Nb2WRh9 (P4/mmm); r²SCAN; reflectance trough wavelength: 620 nm; reflectance at the dip: 63 %
La₅CuPb₃ (P6₃/mcm); r²SCAN; shear modulus μ: 23.8 GPa; elastic modulus: 61.5 GPa; Poisson's ratio: 0.29; crystal density: 7.89 g/cm³; bulk modulus under hydrostatic loading: 46.5 GPa; universal anisotropy index A^U: 0.32
Co₆BPb₂ (P6̄2m); GGA-PBEsol; net magnetization: 0.75 μB/atom
NiIn₄ (Im3̄m); r²SCAN (remark: metallic, and in good metals electrons carry most of the heat); B/G: 2.46; longitudinal sound velocity: 3.70 km/s; transverse elastic wave velocity vt: 1.90 km/s; Debye sound velocity vD: 2.13 km/s; T_Debye: 224 K; minimum phonon thermal conductivity: 0.52 W/m·K
hexagonal AlN(101̄0) with a cementite-type Cr₃C(010) overlayer; r²SCAN+rVV10 (remark: this method failed a lab check: work of separation); interfacial work of separation: 3.18 J/m^2
CaY₂Ni₄Al₂ (C2/m); r²SCAN; volume-normalized absorption cross section of a small nanosphere in water (400–700 nm): 20 μm²/μm³; volume-normalized absorption cross section of a small nanosphere in water (700–1350 nm): 5.8 μm²/μm³
Mg4Mo2O9 (C2/c); r²SCAN+U and HSE06; εs: 14.3
Y₃Al₂InN₆ (C2/m), in the unit cell of Y₃Sc₂InN₆; r²SCAN+D3(BJ)-ATM; frequency of the lowest Γ-point optical mode (negative values denote imaginary frequencies): -314.1 1/cm; mean electronic dielectric constant ε∞: 7.719; isotropically averaged refractive index n(λ → ∞): 2.778
LaSc₂Si₃ (P4/mmm), in the unit cell of LaSc₂Al₃; HSE; calculated E_gap: 0.00 eV
HfP₂O₆Cl₂ (P3̄m1); GW (G0W0 from HSE06); calculated E_gap: 8.21 eV
Lu₃AlO₆ (Cmc2₁); r²SCAN; E_form: -3.75 eV atom⁻¹
Nd3Cu3Bi4 (I-43d), (310) surface; r²SCAN; surface energy per unit area: 0.95 J/m^2
MgIr₂Ga₂ (P4/mbm); r²SCAN; R(450 nm): 50 %; R(550 nm): 52 %; R(633 nm): 51 %; R(650 nm): 51 %
chalcopyrite ZnSnSb₂, native antimony interstitial; r²SCAN+rVV10 with HSE06 band edges (remark: further charges may be stable); transition level ε(0/-) measured from the VBM: 0.46 eV; transition level ε(0/-) measured down from the CBM: 0.12 eV
NaCaMgFeSi₄O₁₂ (C2); r²SCAN+U; E_form: -2.97 eV atom⁻¹
Dy₀.₆Er₀.₄O₁.₅ in contact with 4H-SiC; r²SCAN (remark: a learned potential made the glass); ρ (insulator): 8.421 g/cm³; ion-clamped dielectric constant of the insulator: 3.808